[AM05] Ge3C5 (space group Cm) (remark: doubtful: it includes the strain energy of another functional's geometry): energy of mixing from Ge and C in the P63/mmc structure = 728.6 meV/atom